Computed values

compound; functional; result
tetragonal TaO2(100) on a rhombohedral Bi2Te3(0001) substrate; r2SCAN+rVV10; shortest interfacial contact distance 3.29 angstrom
Pbcn Rh2S3(100) on Fd-3m Si(100); r2SCAN+rVV10; "shortest interfacial contact distance 2.17 angstrom; interface dipole 0.267 eV"
Cmcm VB(001) on P63/mmc WSe2(0001); r2SCAN+rVV10; "shortest interfacial contact distance 2.55 angstrom; interface dipole -0.02 eV"
cubic AlAs(100) on a cubic C(100) substrate; r2SCAN+rVV10; shortest interfacial contact distance 1.92 angstrom
hexagonal BaAg5(11-21) on a rhombohedral ZnPdF6(01-12) substrate; r2SCAN+rVV10; "shortest interfacial contact distance 2.17 angstrom; interface dipole -4.38 eV"
bcc W(110) on an orthorhombic Si2N2O(110) substrate; r2SCAN+rVV10; "shortest interfacial contact distance 2.22 angstrom; interface dipole 0.26 eV"
cubic SrHg(110) on a rhombohedral InF3(01-12) substrate; r2SCAN+rVV10; "shortest interfacial contact distance 2.31 angstrom; interface dipole -1.40 eV"
I41/amd Mo2N(100) on Pnma GeSe(100); r2SCAN+rVV10; "shortest interfacial contact distance 2.52 angstrom; interface dipole -0.0254 eV"